DFT results

We ran r²SCAN+rVV10 and r²SCAN on GeAsP (space group P2_1) and found that its maximum e_33 over all directions is 0.17 C/m², its maximum longitudinal piezoelectric coefficient d_33* is 3.2 pC/N, its largest shear component of the piezoelectric strain tensor is 6.9 pC/N, its abs(d_h) is 3.0 pC/N, its maximum longitudinal g coefficient is 28.6 mV m/N and its maximum piezoelectric coupling k² for the thickness mode is 0.2 %.